Simulation summary

At the r2SCAN level, La2PdAl10 in I4/mmm shows an occupation n_5d per La atom of 2.2, an occupied La 5d band center relative to the Fermi level of -2.66 eV, an occupation n_4f per La atom of 0.2, an occupied La 4f band center relative to the Fermi level of -1.45 eV, an occupation n_4d per Pd atom of 9.3 and an occupied Pd 4d band center relative to the Fermi level of -4.64 eV.